Simulation summary

- D022 VAl3 in I4/mmm, at 300 K: r²SCAN (remark: metallic, and in good metals electrons carry most of the heat; the lattice part leaves out scattering by electrons, so may be too high) lattice thermal conductivity along the a axis 51 W m⁻¹ K⁻¹, phonon thermal conductivity along b 51 W m⁻¹ K⁻¹, lattice thermal conductivity κ_l in the c direction 27 W m⁻¹ K⁻¹
- Pb7SnTe8 in Fm-3m, (311) surface, ending in half a plane of Pb over half a plane of Te, PbSn (out of Pb3Sn) and 4 Te, from the bulk band edges: HSE surface electron affinity (EA) 3.43 eV
- MnFe5CoNi in Immm: r²SCAN calculated E_g 0.00 eV
- C3H16N2O8P2 in #15: r2SCAN+SOC valence-band spin splitting 0.00 meV, coefficient α of the SOC-induced valence-band spin splitting 0.00 eV Å, spin splitting Δ_CB 0.00 meV, linear spin-splitting coefficient of the conduction band 0.00 eV Å
- AlCu2La6 in #71: r²SCAN atomic volume 30.2 Å³/atom
- CuO in I4/m, at 300 K: r²SCAN median phonon MFP for thermal transport 110 nm, median phonon group velocity (heat-carrying modes) 2.9 km/s, median lifetime of heat-carrying phonons 28 ps
- TlNa6F12 in #148: r2SCAN shifted to the HSE06 gap refractive index at 589 nm (E ⊥ c) 1.52, n (E ∥ c, λ = 589 nm) 1.46
- YCrO4 in P21/c: r2SCAN+U magnetization M 0.17 μB per atom